Calculations on BaMgIn$_{3}$Ga (P3m1, No. 156) with PBEsol yield a cell volume (6 atoms) of 159.8 Å³.
With r2SCAN, we obtain for 2H-SiC a cell volume (Z = 2) of 41.32 Å³.
Calculations on Au$_{4}$In$_{4}$TeSe$_{7}$ (Pm, No. 6) with PBEsol yield a cell volume of 454.6 Å³ and a number of formula units Z of 1.
With r2SCAN, we obtain for Ba$_{2}$CaZn$_{3}$O$_{3}$S$_{3}$ (R3, No. 146) a cell volume (hexagonal axes) of 714.3 Å³ and a number of formula units Z of 3.
Calculations on Ga$_{2}$PAs (P$\bar{4}$m2, No. 115) with PBEsol yield a cell volume of 170.7 Å³ and a number of formula units Z of 2.
Calculations on La$_{2}$Ru$_{2}$Al (C2/c, No. 15) with r²SCAN+SOC yield a cell volume (20 atoms) of 444.9 Å³.
Calculations on Mn$_{6}$AlP$_{4}$ (P$\bar{6}$m2, No. 187) with r2SCAN yield a cell volume of 138.7 Å³ and a number of atoms in the cell of 11.
Calculations on HfTiLi (P4/nmm, No. 129) with optB88-vdW yield a cell volume (Z = 2) of 114.8 Å³.
With WC, we obtain for Ti$_{6}$Ge$_{2}$Si (P$\bar{6}$2m, No. 189) a cell volume of 142.4 Å³, a number of atoms in the cell of 9 and a volume per atom of 15.82 Å³.
Calculations on Ag$_{3}$Cu$_{3}$Sn$_{2}$ (Pmm2, No. 25) with AM05 yield a cell volume of 130.9 Å³, a number of formula units Z of 1 and a volume per atom of 16.36 Å³.
With r2SCAN, we obtain for MgPoO$_{3}$ (P6$_{3}$, No. 173) a cell volume (10 atoms) of 141.5 Å³.
With EAM (force field), we obtain for Pd$_{3}$Pt$_{3}$Ag$_{2}$ (C2/m, No. 12) a cell volume (Z = 2) of 239.4 Å³ and a volume per atom of 14.96 Å³.
With r2SCAN, we obtain for Li$_{2}$ZrWO$_{6}$ (R3, No. 146) a cell volume (hexagonal axes, 30 atoms) of 321.6 Å³.
With optB86b-vdW, we obtain for VPtNi (P$\bar{6}$m2, No. 187) a cell volume of 38.91 Å³ and a number of formula units Z of 1.
Calculations on Ta$_{2}$Ge (Pnma, No. 62) with PET-OMAD-S (machine-learned potential) yield a cell volume (Z = 4) of 199.2 Å³.
With r2SCAN, we obtain for Ba2SmMgN3 (Cm) a cell volume of 2897 Å³, a number of formula units Z of 20 and a volume per atom of 20.69 Å³.
With PET-MAD-S 1.6 (machine-learned potential), we obtain for CdHgS$_{2}$ (P3m1, No. 156) a cell volume of 103.1 Å³, a number of formula units Z of 1 and a volume per atom of 25.78 Å³.
With r2SCAN, we obtain for Ag4Al (I4/m) a cell volume of 167.9 Å³ and a number of formula units Z of 2.
With PBEsol+D3, we obtain for Zn$_{3}$Te$_{2}$Cl$_{2}$ (I2$_{1}$3, No. 199) a cell volume (28 atoms) of 638.6 Å³ and a volume per atom of 22.81 Å³.
With HSE06, we obtain for Ga$_{3}$Al$_{2}$P$_{3}$Sb$_{2}$ (Imm2, No. 44) a cell volume of 470.5 Å³ and a number of formula units Z of 2.
Calculations on Ta$_{2}$WTe$_{6}$ (P3m1, No. 156) with rev-vdW-DF2 yield a cell volume of 236.2 Å³ and a number of formula units Z of 1.
Calculations on Ag$_{3}$Sn$_{4}$ (Amm2, No. 38) with PBE yield a cell volume of 330.8 Å³ and a number of formula units Z of 2.
Calculations on LiCo$_{2}$FeS$_{4}$ (C2, No. 5) with r2SCAN yield a cell volume (Z = 4) of 597.1 Å³ and a volume per atom of 18.66 Å³.
Calculations on In4SbAs3 (P-43m) with MACE-MPA-0 (machine-learned potential) yield a cell volume of 250.7 Å³ and a number of atoms in the cell of 8.